Computed values

formula; space group; system; functional; cleavage energy [meV Å⁻²]; mean in-plane tensile surface stress [N/m]
beta-FeSe; P4/nmm; (001) surface, ending in Se over 2 Fe; r²SCAN+rVV10; 21.9; 0.1